First-principles data

HSE predicts that IrMo3Nb4 (Pmmm, No. 47) has a unit cell volume (Z = 1) of 130.5 Å³.